First-principles data

1. ordered Mg₀.₅Zn₀.₅S (#8): DFT (r2SCAN) bulk-to-shear modulus ratio 2.60, longitudinal speed of sound 5.83 km s⁻¹, S-wave velocity V_S 2.94 km s⁻¹, average sound velocity 3.29 km s⁻¹, Θ_D 355 K, minimum lattice thermal conductivity 0.85 W m-1 K-1
2. Li₂NpSe₃ (#65): DFT (r2SCAN) average electron effective mass 6.30 m_e
3. MgIn₂Sn (#99): DFT (r2SCAN) interband part of Im ε(ω) at a photon energy of 3 eV 5.3, interband part of Im ε(ω) at a photon energy of 5 eV 1.4
4. (01-12) rhombohedral FeF₃ surface, terminated by half a layer of F, with F and Fe beneath, from the bulk band edges: r2SCAN+U surface ionization potential (IP) 10.80 eV
5. GaGe2Sb (I-42d): r2SCAN+rVV10 bulk elastic modulus 60 GPa
6. Y4Pd12P (Im-3m): DFT (r2SCAN) Pd–P nearest-neighbor distance 2.30 Å, closest Pd–Pd contact distance 2.81 Å, Y–Pd nearest-neighbor distance 2.95 Å
7. Pd3Cu5Au3 (Cm): DFT (r2SCAN) average Bader volume of Pd 15.4 Å³, average Bader volume of Cu 11.3 Å³, average Bader volume of Au 17.7 Å³
8. Ba₈Sn₂Sb (#12): DFT (r2SCAN) E_hull 60 meV per atom, cohesive energy per atom 2.97 eV per atom, calculated density 4.61 g/cm3, SOC-corrected formation energy -0.665 eV per atom
9. ZrTe2 (C2/m): r2SCAN+rVV10 unscreened free-electron (Drude) plasma energy 2.67 eV, minimum unscreened plasma energy over polarizations 1.44 eV, energy of the lowest plasmon mode 17.66 eV, solar absorptance α_s (opaque) 58 %, T_vis of a 10 nm film 28 %, hyperbolic window width 0.13 eV
10. C₈H₁₀K₂O₁₀ (#14): r2SCAN+rVV10 elastic stiffness constant C46 5.3 GPa
11. amorphous MgAl2O4, F on O's site, mean over sites: hybrid DFT (HSE06) (remark: this method missed its lab check; a learned potential made the glass) 0 → +1 charge transition level above the valence band top, atoms fixed in the relaxed structure of charge state 0 2.70 eV, 0 → +1 charge transition level below the conduction band bottom, atoms fixed in the relaxed structure of charge state 0 2.46 eV
12. antiperovskite Ti₃InN: DFT (r2SCAN) root-mean-square Fermi speed ⟨v_F²⟩^(1/2) 1.27 10⁵ m/s, Drude plasma frequency for E ∥ a 1.00 eV, b-axis plasma frequency 1.00 eV, plasma energy along the c direction 1.00 eV
13. YAg₆Ge₂ (#123): DFT (r2SCAN) V/N 18.7 Å³/atom
14. DyErCu2O2Se2 (P4mm): r2SCAN shifted to the HSE06 gap long-wavelength limit of the optical refractive index n_∞ 2.59, high-frequency dielectric constant 6.70, refractive index at 589 nm 2.77, long-wavelength birefringence 0.081, birefringence Δn at 589 nm 0.139, E_onset (direct absorption, α = 1/μm) 2.42 eV
15. chalcopyrite AgGaS2 (I-42d), +1.5% biaxial strain in the (110) plane: PET-OMat-S (machine-learned potential) lowest optical phonon frequency at Γ (imaginary shown as negative) 35.26 cm⁻¹
16. melt-quenched amorphous Si₀.₄N₀.₄O₀.₂, Bi-on-Si substitution, ⟨…⟩ over sites: hybrid DFT (HSE06) (remark: this method missed its lab check in oxides; a learned potential made the glass; only 2 of 6 sites gave a value) 0 → +1 charge transition level above the valence band top, atoms fixed in the relaxed structure of charge state 0 0.36 eV, 0 → +1 charge transition level below the conduction band bottom, atoms fixed in the relaxed structure of charge state 0 4.26 eV